First-principles data

Task: estimate the r2SCAN meta-GGA result for Mg2AsN3 in Cmc2_1, no. 36.
Answer: volume of the conventional unit cell 287.3 Å³ and number of formula units Z 4

Task: estimate the DFT-LDA result for Cd4ZnS3Se2 in Imm2, no. 44.
Answer: unit cell volume 487.0 Å³ and number of formula units Z 2